First-principles data

hexagonal yttrium orthoaluminate (P6_3/mmc) / PBE / unit cell volume: 119.9 Å³ / number of atoms in the cell: 10
V4Pd5 (I4/mmm) / r2SCAN / unit cell volume: 259.9 Å³ / number of atoms in the cell: 18
K3Mn5Al2TiO16 (P-1) / r2SCAN+rVV10 / unit cell volume: 647.5 Å³ / number of atoms in the cell: 54
Sn2Sb2Te2Se3 (Cm) / HSE06 / unit cell volume: 548.2 Å³ / number of atoms in the cell: 18 / volume per atom: 30.46 Å³
Pb2HfO4 (P4_2/mbc) / r2SCAN / unit cell volume: 505.1 Å³ / number of formula units Z: 4
PbVO3Cl (Pnma) / r2SCAN+rVV10 / unit cell volume (24 atoms): 373.2 Å³
LiNi3H4 (Pm-3m) / PBE / unit cell volume: 50.96 Å³ / number of atoms in the cell: 8
Co3Ni2Rh2 (C2/m) / r2SCAN / unit cell volume (14 atoms): 164.8 Å³ / volume per atom: 11.77 Å³
TaNi2 (I4/mmm) / PBE / unit cell volume (6 atoms): 79.52 Å³
Cu2MgGeSe4 (I-4) / r2SCAN / unit cell volume: 362.2 Å³ / number of formula units Z: 2
Ba7Ca(O2)8 (Cm) / PBE0 / unit cell volume: 783.4 Å³ / number of formula units Z: 2
Tb3MgIn2 (P-3m1) / r2SCAN+rVV10 / unit cell volume: 314.2 Å³ / number of formula units Z: 2
TiGeSi (Fdd2) / HSE06 / unit cell volume: 354.1 Å³ / number of formula units Z: 8
orthorhombic perovskite CaCrO3 / PBE / unit cell volume (20 atoms): 212.2 Å³
LaCrCl2F4 (I4/mmm) / optPBE-vdW / unit cell volume (16 atoms): 373.4 Å³
Ti4NbW3Cu4 (P-1) / r2SCAN / unit cell volume (24 atoms): 354.9 Å³
bixbyite indium oxide / r2SCAN+rVV10 / unit cell volume: 1039 Å³ / number of formula units Z: 16
NiSn17OSe35 (Cm) / r2SCAN+rVV10 / unit cell volume (Z = 2): 2776 Å³ / volume per atom: 25.70 Å³
AuTlO2 (R-3m) / PBE / unit cell volume (hexagonal axes): 180.1 Å³ / number of atoms in the cell: 12
Al5NAs2Sb2 (Cm) / MS-B86bl / unit cell volume: 469.9 Å³ / number of formula units Z: 2
InGaSb2 (Pmn2_1) / r2SCAN / unit cell volume: 255.1 Å³ / number of formula units Z: 2 / volume per atom: 31.88 Å³
ScTlGe (F-43m) / PBE / unit cell volume (12 atoms): 314.8 Å³
RbYIn2Br6 (R3) / PBEsol / unit cell volume (hexagonal axes): 1144 Å³ / number of formula units Z: 3 / volume per atom: 38.12 Å³
Cd2HgZn3Te6 (P31m) / MACE-MPA-0 (machine-learned potential) / unit cell volume (12 atoms): 398.9 Å³
beryllium (P6_3/mmc) / revPBE / unit cell volume: 16.16 Å³ / number of atoms in the cell: 2
Y2NiSnO6 (P4/mmm) / PET-OMat-S (machine-learned potential) / unit cell volume: 124.5 Å³ / number of atoms in the cell: 10 / volume per atom: 12.45 Å³
ordered YHf0.75Zr0.25Bi (C2/m) / HSE06 / unit cell volume (24 atoms): 627.8 Å³
Ge2Sc (Fmmm) / SG4 / unit cell volume: 215.8 Å³ / number of atoms in the cell: 12
GdThIr2H4 (Amm2) / r2SCAN / unit cell volume (Z = 2): 209.1 Å³
fluorite-type AuGa2 / OFR2 / unit cell volume (Z = 4): 223.8 Å³
A15 Zr3Au (Pm-3n) / PBEsol / unit cell volume (Z = 2): 161.7 Å³
rhombohedral Sb2Se3 (R-3m) / PET-OMAD-S+D3(BJ) (machine-learned potential) / unit cell volume (hexagonal axes): 372.3 Å³ / number of atoms in the cell: 15